According to r2SCAN with HSE06 band edges, the Lu_Y defect in LuY₃O₆ (lutetium yttrium oxide) (space group C2, no. 5) (Wyckoff 4c, x = 0.22, y = 0.53, z = 0.47, in the chemical potential limit that most favors the defect) (remark: further charges may be stable) has a defect formation energy with E_F halfway between the VBM and CBM of 0.08 eV.
According to HSE06 with spin–orbit coupling, Li₃As (lithium arsenide) (space group P6₃/mmc, no. 194) has an intrinsic thermopower at 600 K of -461 μV/K and an intrinsic thermopower at 900 K of -326 μV/K.
According to r²SCAN, the Ti-Pd-Al compound Ti₅Pd₆Al (space group Immm, no. 71) has an average atomic basin volume of titanium from Bader analysis of 10.7 Å^3, an average atomic basin volume of palladium from Bader analysis of 20.5 Å^3 and an average atomic basin volume of aluminum from Bader analysis of 7.2 Å^3.
According to HSE, the S_N defect in glassy Si₄₂.₈₆N₅₇.₁₄ (at.%) (remark: this method missed its lab check in oxides; a learned potential made the glass; only 3 of 6 sites gave a value) has a 1σ site-to-site variation in the vertical trap level above E_V, charge state change +1 to 0 of 0.28 eV, a 1σ site-to-site variation in the vertical trap level above E_V, charge state change 0 to +1 of 0.68 eV and a 1σ site-to-site variation in the vertical trap level above E_V, charge state change 0 to -1 of 0.71 eV.
At the r²SCAN level, SrPd₂Ge (strontium palladium germanide) (space group Pnma, no. 62) shows an atomic volume of 20.0 Å³ per atom.
According to r²SCAN, Sc₃Se₂ (scandium selenide) (space group Pnma, no. 62) has a K_0 of 89 GPa.
According to r²SCAN, KFe₂P₄ (potassium iron phosphide) (space group I4/mmm, no. 139) has a highest magnetic moment on any atom of 0.88 μ_B, a magnetization of 0.00 T, a magnitude of the spin polarization at the Fermi level of 0.00 % and a min(E_non-FM) − E_FM of -8 meV per magnetic atom.
At the r2SCAN with spin–orbit coupling level, mobile holes (h⁺) in Ba₅Zn₂B₄O₁₂F₂ (space group C2/c, no. 15) (remark: The holes are so heavy that they may hop rather than move in bands, which the calculation assumes) shows a Seebeck coefficient (1e+18 cm⁻³ doping, 900 K) of 832 μV/K, a Seebeck coefficient (1e+19 cm⁻³ doping, 900 K) of 633 μV/K, a Seebeck coefficient (1e+20 cm⁻³ doping, 900 K) of 435 μV/K and a Seebeck coefficient (1e+21 cm⁻³ doping, 900 K) of 242 μV/K.